compound; symmetry; functional; result
Na2Si2O5; #39; r²SCAN; net magnetic moment μ 0.0 μB per atom
Sc5GeSe5; #12; r²SCAN; "minimum plasma energy over polarizations 2.57 eV; intermediate-to-maximum principal plasma frequency ratio 0.92; solar absorptance α_s (flat surface) 66 %; T_vis (daylight, 10 nm thick film) 47 %; −ε_1/ε_2 at 633 nm 0.00; reflectance at 633 nm 31 %"
Ca3Hf3TaN8; #166; r²SCAN; net magnetic moment μ 0.1 μB per atom
Ti4GaSbN2; P-6m2; r²SCAN; "J_s 0.049 T; Fermi-level spin polarization 6 %"